rev-vdW-DF2 predicts that Cs2NaAlP2 in Ibam has an E_form of -0.62 eV/atom.

DFT-HSE06 gives B2SeS in P63mc a calculated minimum vertical gap between the valence and conduction bands of 3.81 eV.

DFT-HSE06 predicts that KCuZnTe2 in I-4m2 has a calculated bandgap of 1.87 eV.

DFT-PBE gives Li2Ca6N9 in P-3m1 a calculated bandgap of 0.00 eV.

DFT-HSE06 gives KCuO in Cmcm a calculated bandgap of 2.56 eV.

r2SCAN+rVV10 gives ZnBrCl in I212121 a D_calc of 3.78 g cm⁻³ and a cohesive energy E_c of 2.70 eV/atom.

DFT-PBEsol predicts that Sr4SO3 in Pm-3m has a bulk modulus B_0 of 74 GPa.

DFT-PBE predicts that BaO in P63/mmc has an E_form of -2.50 eV/atom. As measured, BaO (Fm-3m) has a formation enthalpy of -556 kJ/mol, or -2.881 eV/atom.

VASP (HSE06 on PBE+U geometries) gives the Ba–O pair in Al9Ga27N36 a level position in the gap, E_t − E_VBM of 1.041 eV, a hole capture barrier ΔE_b of 0.193 eV, a log₁₀ of the hole capture coefficient C_p of -8.94 cm³/s and a luminescence photon energy of 2.26 eV.

DFT-HSE06 predicts that pyrargyrite (Ag3SbS3) in R3c has a calculated minimum vertical gap between the valence and conduction bands of 2.57 eV, a D_calc of 5.43 g cm⁻³ and an E_hull (compound itself excluded from the hull) of -5 meV per atom. Experimentally, it has a density of 5.85 g/cm³ (pyrargyrite, 298 K).

PET-MAD-S 1.6 (machine-learned potential) gives Ni3Sn2P2 in R-3m a lowest zone-centre optic mode frequency (negative when imaginary) of -26.88 cm^-1.

DFT-PBEsol gives B3N2As in I-4m2 (+1.6% biaxial strain in the (001) plane) a bulk modulus B_0 of 233 GPa.

DFT-PBE predicts that B1 HfC has an electronic density of states near the Fermi level (within about 0.2 eV) of 0.140 states/eV per atom.

r2SCAN+rVV10 gives Ba2ZnAs2 in Ibam a static dielectric constant κ of 19.8.

r2SCAN+rVV10 predicts that Rb3Pt2Sc3S10 in Cm has a D_calc of 4.07 g cm⁻³, an E_hull (compound itself excluded from the hull) of 19 meV per atom and a cohesive energy E_c of 4.71 eV/atom.

DFT-r2SCAN predicts that Hf2NH2 in P-3m1 has a magnetization M of 0.00 μ_B/atom.